First-principles data

formula & space group & case & theory & remark & result \\
\hline
Li2SrPbSb2 & P-3m1 & - & r²SCAN+rVV10 & - & size of the Sr NMR quadrupolar coupling C$_{Q}$ 1.58 MHz; frequency of the uppermost Sr NQR line 0.263 MHz; electric field gradient (EFG) V$_{zz}$ at lead nuclei 1.48 ×10²¹ V/m²; EFG asymmetry (Pb) 0.00; electric field gradient (EFG) V$_{zz}$ at antimony nuclei 2.18 ×10²¹ V/m²; EFG asymmetry (Sb) 0.00 \\
monoclinic Ba$_{2}$Pt$_{6}$ZnSn & C2/m & - & r²SCAN & - & bare Drude plasma energy 2.69 eV; minimum principal-axis bare plasma energy ħω_p,min 1.94 eV; lowest bulk plasmon energy 11.19 eV; solar absorptance at zero transmittance 48 %; visible light transmission (VLT) through a 10 nm film 22 %; width of the hyperbolic region 0.00 eV \\
tetragonal Ta$_{4}$NbGeB$_{2}$ & I4/mcm & - & r²SCAN & - & interband imaginary permittivity ε″ at 3 eV 15; interband imaginary permittivity ε″ at 5 eV 12 \\
monoclinic La$_{8}$Au$_{2}$Ga & C2/m & - & r²SCAN & - & bare Drude plasma energy 2.45 eV; minimum principal-axis bare plasma energy ħω_p,min 2.12 eV; lowest bulk plasmon energy 11.34 eV; LSPR quality factor −ε′/ε″ (λ = 633 nm) 0.45; solar absorptance at zero transmittance 33 %; visible light transmission (VLT) through a 10 nm film 21 % \\
trigonal Bi$_{4}$GeTe$_{6}$S & P-3m1 & holes & HSE06 + spin-orbit coupling & - & Seebeck coefficient (1e+18 cm⁻³ doping, 600 K) -18 μV K⁻¹; Seebeck coefficient (1e+19 cm⁻³ doping, 600 K) 99 μV K⁻¹; Seebeck coefficient (1e+20 cm⁻³ doping, 600 K) 144 μV K⁻¹; Seebeck coefficient (1e+21 cm⁻³ doping, 600 K) 41 μV K⁻¹ \\
Sr3Ta2O8 & C2/c & - & r²SCAN & - & √⟨u²⟩ per Cartesian component for Sr at 298 K 0.081 angstrom; √⟨u²⟩ per Cartesian component for Ta at 298 K 0.066 angstrom; √⟨u²⟩ per Cartesian component for O at 298 K 0.087 angstrom \\
monoclinic Na$_{4}$IrS$_{4}$ & C2/m & - & vdW-DF-cx & not the ground state & near-Fermi-level density of states (DOS, window half-width ≈ 0.2 eV) 1.251 states/eV per atom; largest single-site spin moment (m$_{max}$) 0.000 μ_B \\
orthorhombic Ag$_{5}$PSe$_{4}$Br$_{2}$ & Amm2 & - & r²SCAN + spin-orbit coupling & - & valence-band spin splitting Δ$_{v}$ 7 meV; conduction-band spin splitting 0.00 meV; conduction band spin splitting parameter α$_{c}$ 0.10 eV Å \\
monoclinic Ra$_{2}$LaAg$_{5}$S$_{6}$ & C2/m & - & r²SCAN+rVV10 & - & electric field gradient (EFG) V$_{zz}$ at radium nuclei 5.45 ×10²¹ V/m²; EFG asymmetry (Ra) 0.05; electric field gradient (EFG) V$_{zz}$ at lanthanum nuclei 4.29 ×10²¹ V/m²; EFG asymmetry (La) 0.93; size of the La NMR quadrupolar coupling C$_{Q}$ 21.4 MHz; frequency of the uppermost La NQR line 4.16 MHz \\
monoclinic BiGaCrO$_{5}$ & C2/c & - & r²SCAN+U & - & spontaneous magnetization 0.24 T; spin polarization at the Fermi level 100 % \\
monoclinic AlSF & P2$_{1}$/m & - & HSE06+D3(BJ) & - & volume 18.4 Å^3/atom \\
Bi$_{2}$ZnSr & I4/mmm & - & r²SCAN + spin-orbit coupling & The undoped crystal's own electrons and holes change the coefficient by 10 μV/K or more up to 10²⁰ per cm³ at 300 K, up to 10²¹ at 600 K and up to 10²¹ at 900 K, and the second set's often at heavier doping and lower temperature too. Those values, of which some even have their sign reversed, hang on the overlap, and on giving electrons and holes the same relaxation time. r2SCAN can close a real gap. HSE06 gives these bands no gap & thermoelectric power of the undoped crystal parallel to the a axis at room temperature -34 μV K⁻¹; thermoelectric power of the undoped crystal parallel to the a axis at 600 K -48 μV K⁻¹; thermoelectric power of the undoped crystal parallel to the a axis at 900 K -53 μV K⁻¹; intrinsic c-axis thermopower at room temperature 11 μV K⁻¹; intrinsic c-axis thermopower at 600 K 17 μV K⁻¹; intrinsic c-axis thermopower at 900 K 27 μV K⁻¹ \\